Within HSE, Sn₃Mg₂O₈ [C2/m] is found to have an average distance between Sn and its 6 nearest neighbours of 2.072 angstrom.